HfPbSe3Te (P3m1) was studied in vdW-DF3-opt1, where its mean density of states in a window of roughly ±0.2 eV centred on E_F equals 0.234 states/eV per atom.
Within DFT (PBEsol), intermetallic Cd2Zr2Zn (I4/mmm) is found to have a mean density of states in a window of roughly ±0.2 eV centred on E_F of 0.686 states/eV per atom, an orientationally averaged unscreened plasma frequency of 4.516 eV, a ħω_p,ab of 5.185 eV, a c-axis Drude plasma frequency of 2.725 eV, a mean ρ_0 × λ over crystal directions of 13.48 10⁻¹⁶ Ω m² and a resistivity–mean free path product in the basal plane of 10.01 10⁻¹⁶ Ω m².
GeSi6C (R3m) (+0.8% uniaxial strain along [1-100]) was studied in AM05, where its mean density of states in a window of roughly ±0.2 eV centred on E_F equals 0.048 states/eV per atom.
HfCo2Al5 (I4/mmm) was studied in r2SCAN meta-GGA, where its mean density of states in a window of roughly ±0.2 eV centred on E_F equals 0.414 states/eV per atom.
TiCuAl4 (P4/mmm) was studied in DFT-LDA, where its mean density of states in a window of roughly ±0.2 eV centred on E_F equals 0.592 states/eV per atom.
intermetallic ZrNbMo (P3m1) was studied in r2SCAN meta-GGA, where its mean density of states in a window of roughly ±0.2 eV centred on E_F equals 0.985 states/eV per atom, its average Fermi velocity equals 4.223 10⁵ m/s, its orientationally averaged unscreened plasma frequency equals 5.861 eV, its ħω_p,ab equals 5.461 eV, its c-axis Drude plasma frequency equals 6.589 eV and its mean ρ_0 × λ over crystal directions equals 7.948 10⁻¹⁶ Ω m².
Within HSE03, V4InSiC2 (P-6m2) is found to have a mean density of states in a window of roughly ±0.2 eV centred on E_F of 0.430 states/eV per atom.
Sc4Ir2Pt (R-3m) was studied in HISS, where its mean density of states in a window of roughly ±0.2 eV centred on E_F equals 0.510 states/eV per atom.
Within GAM, Cr8Os (I4/mmm) is found to have a mean density of states in a window of roughly ±0.2 eV centred on E_F of 0.983 states/eV per atom.
intermetallic ScPtLi2 (P4/mmm) (at 10 GPa) was studied in sX-LDA, where its mean density of states in a window of roughly ±0.2 eV centred on E_F equals 0.498 states/eV per atom and its average Fermi velocity equals 4.863 10⁵ m/s.
the titanium nickel sulfide Ti3NiS6 (R-3) (+1.5% uniaxial strain along [1-100]) was studied in AM05, where its mean density of states in a window of roughly ±0.2 eV centred on E_F equals 0.363 states/eV per atom.
intermetallic TaRhRu2 (I-4m2) (on the lattice of TaRhCu2) was studied in MS1, where its mean density of states in a window of roughly ±0.2 eV centred on E_F equals 0.767 states/eV per atom and its average Fermi velocity equals 4.862 10⁵ m/s.
Within AM05, the molybdenum aluminum carbide MoAlC (P4/nmm) is found to have a mean density of states in a window of roughly ±0.2 eV centred on E_F of 0.482 states/eV per atom.
Within HSE06 hybrid DFT, intermetallic SrMgZn (P-6m2) is found to have a mean density of states in a window of roughly ±0.2 eV centred on E_F of 0.732 states/eV per atom and an average Fermi velocity of 6.260 10⁵ m/s.
Within rev-vdW-DF2, BaCu2Bi4 (Cmmm) (+1.6% biaxial strain in the (010) plane, other dimensions held) is found to have a mean density of states in a window of roughly ±0.2 eV centred on E_F of 0.532 states/eV per atom, an E(ε) − E(0) of 4.535 meV atom⁻¹ and an average in-plane stress (tensile positive) of 1.684 GPa.
Within DFT-LDA, the iridium palladium germanide IrPdGe (P4/nmm) (-1% biaxial strain in the (100) plane) is found to have a mean density of states in a window of roughly ±0.2 eV centred on E_F of 0.683 states/eV per atom.